Task: estimate the r2SCAN result for Sc2TcCu [P4/mmm].
Answer: r2SCAN resistivity of a square wire of width 8 nm at 300 K, including any spin-orbit correction 16.3 μΩ·cm, Drude relaxation time at 300 K 12.1 fs, phonon-limited resistivity at 77 K from the Ziman formula (r2SCAN, including any spin-orbit correction) 2.79 μΩ·cm, Drude plasma frequency calculated with r2SCAN 4.79 eV, temperature coefficient of the phonon-limited resistivity at 300 K (r2SCAN, with any spin-orbit correction) 0.362 % per K and resistivity along the most resistive direction divided by that along the least resistive (r²SCAN, any spin-orbit correction included) 2.43

Q: What does r2SCAN give for LaRu$_2$Si$_2$ [I4/mmm]?
A: The r2SCAN resistivity of a square wire of width 8 nm at 300 K, including any spin-orbit correction is 20.7 μΩ·cm, the electron transport relaxation time τ$_{tr}$ at 300 K (Drude model, r2SCAN, incl. any SOC correction) is 16.7 fs, the phonon-limited electrical resistivity at 77 K from the Ziman formula is 2.38 μΩ·cm, the unscreened plasma frequency (r2SCAN, spin-orbit corrected where applicable) is 4.19 eV, the temperature coefficient of the phonon-limited resistivity at 300 K (r2SCAN, with any spin-orbit correction) is 0.379 % per K and the resistivity along the most resistive direction divided by that along the least resistive (r²SCAN, any spin-orbit correction included) is 2.48.